DFT results

SnSO4 (space group C2/c) by r2SCAN+rVV10 => conventional cell volume (24 atoms) 317.0 Å³, volume per atom 13.21 Å³